DFT results

Crystal; Space group; Method; Energy difference ΔE (non-polar reference minus polar structure) [meV atom⁻¹]
AgPPtS2; No. 36; DFT (r2SCAN); 289
wurtz-stannite Ag2CdS4Sn; -; r²SCAN+rVV10; 111